First-principles data

We ran r2SCAN on AlNi$_{3}$La$_{3}$ in Cmcm, orthorhombic and found that its ΔE$_{hull}$ is 14 meV per atom, its cohesive energy per atom is 4.56 eV/atom, its Fermi-level density of states is 0.80 per eV per atom, its unenhanced Sommerfeld coefficient γ is 13.30 mJ/(mol K²) and its calculated density is 6.84 g cm⁻³. When LaYCo in Immm is calculated with r2SCAN, the cohesive energy per atom is 4.26 eV/atom, the Fermi-level density of states is 0.71 per eV per atom and the unenhanced Sommerfeld coefficient γ is 5.01 mJ/(mol K²). We ran r2SCAN on Re$_{2}$LiO$_{2}$F$_{6}$ in C2, monoclinic and found that its ΔE$_{hull}$ is 17 meV per atom, its cohesive energy per atom is 4.84 eV/atom, its Fermi-level density of states is 0.20 per eV per atom, its unenhanced Sommerfeld coefficient γ is 5.2 mJ/(mol K²), its calculated density is 6.52 g cm⁻³ and its formation enthalpy with spin-orbit coupling is -2.316 eV/atom. We ran r2SCAN+rVV10 on Hf$_{0.64}$Si$_{0.3}$Ti$_{0.06}$O$_{2}$ glass (remark: a learned potential made the glass) and found that its vibrational entropy S$_{vib}$ at 300 K is 2.20 k_B per atom and its energy of zero-point motion is 79.0 meV per atom. When PdSn$_{3}$ with 4/8 substitution of Pd atoms by Ni and 10/24 substitution of Sn atoms by Pb is calculated with r2SCAN (remark: it fails the test of stability), the volume change on formation from the elements is -5.49 %, the Δ$_{f}$H is -0.162 eV/atom and the energy relative to competing phases is 0.067 eV/atom. We ran PBEsol+DMFT on Mg4NiRhCo2Sb4 in I222 and found that its Sommerfeld parameter γ is 50.48 mJ/(mol K²). When AlPt$_{4}$Mn$_{3}$ in I4/mmm, tetragonal is calculated with r2SCAN, the ΔE$_{hull}$ is 16 meV per atom, the cohesive energy per atom is 5.33 eV/atom, the Fermi-level density of states is 0.18 per eV per atom, the unenhanced Sommerfeld coefficient γ is 3.36 mJ/(mol K²), the calculated density is 13.75 g cm⁻³ and the formation enthalpy with spin-orbit coupling is -0.806 eV/atom. When Pd$_{2}$Na$_{4}$O in P4/nmm, tetragonal is calculated with PBEsol, harmonic, at constant volume, the isochoric heat capacity at T = 298 K from harmonic lattice dynamics (DFT-PBEsol) is 163.1 J/(mol K). We ran PBEsol+DMFT on MoNb$_{3}$CN$_{2}$ in Imm2, orthorhombic and found that its Sommerfeld parameter γ is 7.322 mJ/(mol K²). When AlCu$_{2}$SeS$_{2}$ in Cc, monoclinic is calculated with r2SCAN, the ΔE$_{hull}$ is 29 meV per atom, the cohesive energy per atom is 3.99 eV/atom, the Fermi-level density of states is 0.54 per eV per atom, the unenhanced Sommerfeld coefficient γ is 7.56 mJ/(mol K²) and the calculated density is 4.31 g cm⁻³. When Ru2MnAl in P4/mmm is calculated with r2SCAN, the ΔE$_{hull}$ is 35 meV per atom, the cohesive energy per atom is 5.31 eV/atom, the Fermi-level density of states is 0.51 per eV per atom, the unenhanced Sommerfeld coefficient γ is 4.84 mJ/(mol K²) and the calculated density is 8.93 g cm⁻³. We ran r2SCAN on Ir$_{9}$RhFe$_{2}$ in P4/mmm, tetragonal and found that its ΔE$_{hull}$ is 30 meV per atom, its cohesive energy per atom is 6.63 eV/atom, its Fermi-level density of states is 0.87 per eV per atom, its unenhanced Sommerfeld coefficient γ is 24.7 mJ/(mol K²), its calculated density is 19.38 g cm⁻³ and its formation enthalpy with spin-orbit coupling is -0.068 eV/atom.